| crystal | space group | case | method | remark | result | experiment |
|---|---|---|---|---|---|---|
| antiperovskite CNi3Zn | - | B_C, substitution level 1/8 | LDA | doubtful: it includes the strain energy of another functional's geometry | energy of substitution -0.4 eV | - |
| Ru3Pt5 | P4/mmm | (110) surface, 3.8 Å film | r2SCAN | - | work function Φ 5.6 eV | - |
| Ru3Ni3GeSi5 | P4mm | - | r2SCAN | - | mean atomic volume 12 Å³ per atom | - |
| ThS2(001) on a GdVO4(100) substrate | - | - | r2SCAN+rVV10 with HSE06 band edges | 4f levels left out | valence-band edge of ThS2 above that of GdVO4 3.33 eV; conduction-band edge of ThS2 above that of GdVO4 0.521 eV | - |
| CuMg2O8P2 | #2 | - | r2SCAN | - | c_v at 298 K 0.698 J/(g K) | - |
| ScZn3 | #63 | - | r2SCAN | - | worst-axis ρ_0λ 16.5 ×10⁻¹⁶ Ω m² | - |
| Ru/GaAs(001) Schottky contact | - | - | r2SCAN with HSE06 band edges | this method failed a lab check: a barrier's change between two contacts on one III–V crystal; this method failed a lab check: a barrier's change between two nitrides or other such compounds on Si or Ge | electron injection barrier 0.67 eV; hole injection barrier 0.55 eV | Ru on GaAs: Schottky barrier for electrons 1.09 eV (I/V curves) |
| AgAlSeTe | #9 | - | HSE06 | - | high-frequency dielectric constant 6.57; refractive index (RI) 2.56; Δn 0.055; reflectance R (hν < E_g) 0.193; optical polarizability 16.8 Å³ per formula unit | - |
| Ca3GaSb3 | Pnma | - | r2SCAN+rVV10 | - | DOS-weighted average of E − E_F over occupied Sb 5p states -2.18 eV | - |
| K3Sc2UTe6 | C2/m | - | r2SCAN+rVV10 | - | calculated direct gap E_g^dir 0.35 eV; calculated electronic band gap E_g with SOC included 0.26 eV | - |
| MoN2 | #194 | - | r2SCAN with HSE06 band edges | - | p-type pinning energy E_pin(p) − E_VBM -1.81 eV; n-type doping limit (E_CBM − E_F) -0.63 eV | - |
| SrLa4Co2 | P-1 | - | r2SCAN | - | magnetic moment 0.0 μB/atom | - |
| Al6CoGa2 | #189 | - | PBEsol | - | minimum optical phonon frequency ω_min at the Γ point (imaginary modes negative) 93.53 cm⁻¹ | - |
| La3Ni2Si3 | Cmcm | - | r2SCAN | - | real part ε_1 of the complex permittivity for 633 nm light 3.5; absorptive part ε_2 of the complex permittivity for 633 nm light 16 | - |
| Cu2FeS8Ti3 | #166 | - | r2SCAN | - | EFG tensor eigenvalue V_zz for Cu 0.78 ×10²¹ V/m²; quadrupole asymmetry parameter for copper 0.14; magnitude of e²qQ/h at the Cu site 4.14 MHz; frequency of the uppermost Cu NQR line 2.08 MHz; EFG tensor eigenvalue V_zz for Fe 5.31 ×10²¹ V/m²; quadrupole asymmetry parameter for iron 0.28 | - |
| BaPdSr3 | #221 | - | r2SCAN | - | ΔE_f -0.3 eV per atom | - |